Computed values

Calculations on a F–Sn defect pair (FO–SnZn) in wurtzite ZnO in P6_3mc, #186 with r2SCAN yield a trap level Et − Ev (+/3+) of 0.47 eV.
With HSE06, we obtain for a H-on-N substitution (HN) in amorphous Si4N2O5 (averaged over sites) (remark: this method failed its lab check in oxides; a learned potential made the glass; HSE06 spreads holes too much in silica) a trap level Et − Ev (+/2+) of 2.11 eV, a trap depth Ec − Et (+/2+) of 3.35 eV, a trap level Et − Ev (0/+) of 1.63 eV, a trap depth Ec − Et (0/+) of 3.83 eV, a trap level Et − Ev (0/2+) of 1.87 eV and a trap depth Ec − Et (0/2+) of 3.59 eV.